First-principles data

r2SCAN gives the cubic O$_3$SrV (110) surface (Pm$\bar{3}$m) a surface energy of 1.3 J/m².
r2SCAN predicts that the Ta$_3$W (100) surface (Pm$\bar{3}$n) has a surface energy of 2.9 J/m².
MS2 predicts that the (111) surface of Te (Pm-3m) (9.1 Å film) (remark: doubtful: it includes the strain energy of another functional's geometry) has a surface energy of 0.4 J/m².
r2SCAN predicts that the (211) surface of ZrTa3Mn4 (Im-3m) (no spin) has a surface energy of 3.3 J/m².
r2SCAN gives the (110) surface of Ba2ZnAs2 (Ibam) a surface energy of 0.5 J/m².
r²SCAN+rVV10 predicts that the (100) surface of monoclinic MnSb2S4 (C2/m) (ending in Sb over 2 S) has a surface energy of 0.4 J/m².
r²SCAN+rVV10 gives the Ba$_{10}$Bi$_4$O$_3$ (101) surface (I4/mmm) (terminated by half a layer of BaO over Ba, BaO and Ba) a surface energy of 0.6 J/m².
r2SCAN predicts that the GaHf$_3$N (130) surface (Cmcm) (terminated by Ga over Hf) has a surface energy of 1.9 J/m².
r2SCAN gives the (10-11) surface of Ti8Al4CN3 (P-3m1) a surface energy of 2.0 J/m².
vdW-DF2 predicts that the CuNiS$_3$Sb (010) surface (P2$_1$2$_1$2$_1$) (7.4-Å-thick slab) (remark: doubtful: it includes the strain energy of another functional's geometry) has a surface energy of 0.5 J/m².
r2SCAN gives the Ir$_2$PtTi$_2$Zn (310) surface (C2/m) a surface energy of 2.0 J/m².
r²SCAN+rVV10 gives the ordered Ba$_{1.5}$Sr$_{1.5}$Ag$_2$Te$_7$ (0001) surface (P6$_3$/m) a surface energy of 0.5 J/m².
RPBE gives the Pd$_5$S$_2$ (310) surface (C2/c) (remark: perhaps lowered by a distortion) a surface energy of 0.3 J/m².
vdW-DF-cx predicts that the NaO$_3$Os (100) surface (Pnma) (8.0-Å-thick slab) (remark: doubtful: it includes the strain energy of another functional's geometry) has a surface energy of 1.4 J/m².
r2SCAN gives the AlSb$_2$Ti$_5$ (101) surface (I4/mcm) (terminated by Ti over Sb) a surface energy of 1.7 J/m².
r²SCAN+rVV10 predicts that the sulfuryl azide fluoride (22$\bar{1}$) surface (Cc) has a surface energy of 0.2 J/m².
r2SCAN gives the Bi$_8$Te$_3$ (0001) surface (R$\bar{3}$m) a surface energy of 0.1 J/m².
PBEsol gives the (0001) surface of Rh4Pd2Pt (R-3m) a surface energy of 1.6 J/m².
r²SCAN-L gives the Au$_2$Sn$_3$ (10$\bar{1}$1) surface (R$\bar{3}$c) (11.7-Å-thick slab) (remark: doubtful: it includes the strain energy of another functional's geometry) a surface energy of 0.4 J/m².
r2SCAN predicts that the Co$_4$FePr (10$\bar{1}$0) surface (P$\bar{6}$m2) has a surface energy of 1.7 J/m².
r2SCAN gives the cadmium diarsenide (211) surface (I4$_1$22) (remark: may be polar) a surface energy of 0.6 J/m².
r2SCAN predicts that the CoSbSe (210) surface (P2$_1$3) (spin-paired calculation) has a surface energy of 1.2 J/m².
optB88-vdW predicts that the (100) surface of SrMgPd (Pnma) (7.5 Å film) (remark: doubtful: it includes the strain energy of another functional's geometry) has a surface energy of 0.9 J/m².
r2SCAN gives the C15 HfW$_2$ (110) surface (terminated by half a layer of W over HfW) a surface energy of 3.3 J/m².
PBEsol predicts that the silver orthosilicate (101) surface (P4$_2$/n) has a surface energy of 0.6 J/m².
r2SCAN predicts that the (010) surface of BaNi2Ge (Pmmn) (ending in Ni over BaGe) has a surface energy of 1.2 J/m².
r2SCAN predicts that the S$_{17}$Se$_6$Zn$_{24}$ (031) surface (Pm) (remark: may be polar) has a surface energy of 0.6 J/m².
PET-OMat-S (machine-learned potential) gives the (0001) surface of Mg4Zn3 (P63/m) (9.2 Å film) a surface energy of 0.5 J/m².
r2SCAN predicts that the Co$_2$CuNi$_3$ (101) surface (P4/mmm) (terminated by CoNi over NiCu) has a surface energy of 2.4 J/m².
r2SCAN gives the spinel cadmium aluminum oxide (311) surface (Fd$\bar{3}$m) (remark: may be polar) a surface energy of 1.5 J/m².
r2SCAN gives the As$_3$OSr$_3$Ta (001) surface (Pnma) a surface energy of 0.4 J/m².
r2SCAN predicts that a (01$\bar{1}$5) slab of takedaite (tricalcium borate) has a surface energy of 0.9 J/m².